Q: What does the study of a defect (r²SCAN, along one configuration coordinate) give for a Sn_Ta center in rhombohedral NbTaLi2O6 [R3]?
A: The full width at half maximum of the defect emission at 300 K is 0.72 eV and the Huang-Rhys factor of the defect is 23.9.

Q: What does the study of a defect (r²SCAN, along one configuration coordinate) give for a Mg_P center in beta-CdP2 [P4_32_12]?
A: The full width at half maximum of the defect emission at 300 K is 0.26 eV and the Huang-Rhys factor of the defect is 12.3.

Q: What does the study of a defect (r²SCAN, along one configuration coordinate) give for a Cu_Mg center in zincblende MgS?
A: The full width at half maximum of the defect emission at 300 K is 0.36 eV and the Huang-Rhys factor of the defect is 8.9.

Task: estimate the the study of a defect (r²SCAN, along one configuration coordinate) result for a Mo_P center in orthorhombic MgP2 [Pna2_1].
Answer: full width at half maximum of the defect emission at 300 K 0.26 eV and Huang-Rhys factor of the defect 7.5

Q: What does the study of a defect (r²SCAN+rVV10, along one configuration coordinate) give for substitutional vanadium on the Cu site in tetragonal AlInCu2Te4 [I-4]?
A: The full width at half maximum of the defect emission at 300 K is 0.24 eV and the Huang-Rhys factor of the defect is 14.8.

Q: What does the study of a defect (r²SCAN+rVV10, along one configuration coordinate) give for a Mn_Ge center in orthorhombic GeSe2 [Fdd2]?
A: The full width at half maximum of the defect emission at 300 K is 0.28 eV and the Huang-Rhys factor of the defect is 10.9.

Task: estimate the the study of a defect (r²SCAN, along one configuration coordinate) result for a Hf_V center in monoclinic V2MgO6 [C2/m].
Answer: full width at half maximum of the defect emission at 300 K 0.56 eV and Huang-Rhys factor of the defect 14.6

Task: estimate the the study of a defect (r²SCAN, along one configuration coordinate) result for Rh on Al's site in alpha-Al2O3 [R-3c].
Answer: full width at half maximum of the defect emission at 300 K 0.84 eV and Huang-Rhys factor of the defect 19.4